Simulation summary

r2SCAN+rVV10 run on BaIBr in Pnma, at 300 K finished: lattice contribution to the thermal conductivity along a within one grain of size 100 nm = 0.97 W/m-K, b-axis lattice thermal conductivity of a single 100 nm grain = 0.93 W/m-K, grain-interior phonon thermal conductivity parallel to c at 100 nm grain size = 1.0 W/m-K
r2SCAN+U run on NbRhNiO₆ in P4₂nm finished: electron density-of-states effective mass = 9.2 mₑ, electron effective density of states (Nc) at room temperature = 7e+20 cm^-3, splitting between the lowest CB and the next like-spin CB = 0.00 eV, effective mass of a hole (m*_h) = 3.7 mₑ, hole density-of-states effective mass = 8.1 mₑ, effective valence band density of states (300 K) = 5.8e+20 cm^-3
HSE06 hybrid DFT run on TlAsS₂O₈ in R3̄ finished: theoretical VBM–CBM gap = 5.25 eV
a fit to the RPA's screening (on r2SCAN's bands) run on Cd4SeS3 in P-43m finished: screening parameter = 1.21 Å⁻¹
r2SCAN meta-GGA run on TiGe₂O₆(110) in C2/c, O-terminated, with O and Ti beneath finished: specific surface energy = 0.67 J m⁻²
DFT-LDA run on MoOCl₄ in I4 finished: mean atomic volume = 20.2 Å³/atom
r2SCAN meta-GGA run on Cr₉W₄ in R3̄m finished: compression modulus = 265 GPa
r2SCAN+U run on In₂FeMnO₆ in P6̄m2 finished: G-modulus = 72 GPa, Young's modulus E = 190 GPa
r2SCAN+U+rVV10 run on KMnRhCl6 in P312 finished: Mn quadrupolar coupling constant C_Q (absolute value) = 9.22 MHz, highest ν_NQR(Mn) = 2.77 MHz, electric field gradient (EFG) V_zz at rhodium nuclei = 0.68 ×10²¹ V/m², rhodium electric field gradient (EFG) asymmetry parameter = 0.00, electric field gradient (EFG) V_zz at chlorine nuclei = 17.0 ×10²¹ V/m², chlorine electric field gradient (EFG) asymmetry parameter = 0.58
r2SCAN meta-GGA run on Ru₅Zr₂HfB₂ in P4/mbm finished: electric field gradient (EFG) V_zz at hafnium nuclei = -3.40 ×10²¹ V/m², hafnium electric field gradient (EFG) asymmetry parameter = 0.00, Hf quadrupolar coupling constant C_Q (absolute value) = 277 MHz, highest ν_NQR(Hf) = 59.3 MHz, electric field gradient (EFG) V_zz at zirconium nuclei = 4.94 ×10²¹ V/m², zirconium electric field gradient (EFG) asymmetry parameter = 0.28
r2SCAN meta-GGA run on RbCe3HgO7 in C2/m finished: calculated density = 6.52 g/cm³, cohesive energy = 5.71 eV atom⁻¹
r2SCAN shifted to the HSE06 gap run on SnBi₃O₇ in C222₁ finished: theoretical offset of the absorption onset above the band gap = 0.07 eV, absorption threshold for vertical transitions at α = 10 μm⁻¹ = 0.76 eV, α_direct at λ = 589 nm = 9.6 per μm, photovoltaic efficiency limit of a 0.5 μm film from direct optical transitions = 21.3 %